Calculated properties

r²SCAN gives ordered CaSe0.2S0.8 [C2/m] a S_vib at 50 K of 3.2 J/(mol K), a S_vib at 100 K of 15.8 J/(mol K), a S_vib at 200 K of 40.6 J/(mol K), a S_vib at 298 K of 58.4 J/(mol K), a S_vib at 600 K of 92.0 J/(mol K) and a S_vib at 1000 K of 117.2 J/(mol K). r2SCAN+rVV10 gives LiBC2O4F2·2H2O [P21/c] a S_vib at 50 K of 26 J/(mol K), a S_vib at 100 K of 72 J/(mol K), a S_vib at 200 K of 160 J/(mol K), a S_vib at 298 K of 238 J/(mol K), a S_vib at 600 K of 419 J/(mol K) and a S_vib at 1000 K of 582 J/(mol K). r2SCAN+rVV10 gives Ba2Mg2As2O [P63/mmc] a S_vib at 50 K of 28.0 J/(mol K), a S_vib at 100 K of 81.9 J/(mol K), a S_vib at 200 K of 168.7 J/(mol K), a S_vib at 298 K of 230.3 J/(mol K), a S_vib at 600 K of 345.8 J/(mol K) and a S_vib at 1000 K of 434.0 J/(mol K). r2SCAN+U gives SrMn3(PO4)3 [Imma] a S_vib at 50 K of 19 J/(mol K), a S_vib at 100 K of 82 J/(mol K), a S_vib at 200 K of 217 J/(mol K), a S_vib at 298 K of 332 J/(mol K), a S_vib at 600 K of 593 J/(mol K) and a S_vib at 1000 K of 815 J/(mol K).